compound; symmetry; functional; result
Li8N2Se; I4_1md; r²SCAN; "nitrogen electric field gradient (Vzz) -2.68 ×10²¹ V/m²; η of the EFG at N 0.10; absolute value of the nuclear quadrupole coupling constant of nitrogen 1.33 MHz; maximum nitrogen nuclear quadrupole resonance (NQR) frequency 1.03 MHz; selenium electric field gradient (Vzz) 0.95 ×10²¹ V/m²; η of the EFG at Se 0.52"
C3H10BF4N; P2_1/m; r²SCAN+rVV10; "boron electric field gradient (Vzz) 0.164 ×10²¹ V/m²; η of the EFG at B 0.01; absolute value of the nuclear quadrupole coupling constant of boron 0.161 MHz; maximum boron nuclear quadrupole resonance (NQR) frequency 0.080 MHz; nitrogen electric field gradient (Vzz) -2.00 ×10²¹ V/m²; η of the EFG at N 0.07"
Ti2PtIn; P4/mmm; r²SCAN; "titanium electric field gradient (Vzz) -2.33 ×10²¹ V/m²; η of the EFG at Ti 0.46; absolute value of the nuclear quadrupole coupling constant of titanium 13.9 MHz; maximum titanium nuclear quadrupole resonance (NQR) frequency 2.92 MHz; indium electric field gradient (Vzz) -9.96 ×10²¹ V/m²; η of the EFG at In 0.00"
La2SF4; R-3m; r²SCAN; "lanthanum electric field gradient (Vzz) 7.71 ×10²¹ V/m²; η of the EFG at La 0.00; absolute value of the nuclear quadrupole coupling constant of lanthanum 38.4 MHz; maximum lanthanum nuclear quadrupole resonance (NQR) frequency 8.23 MHz; sulfur electric field gradient (Vzz) -1.27 ×10²¹ V/m²; η of the EFG at S 0.00"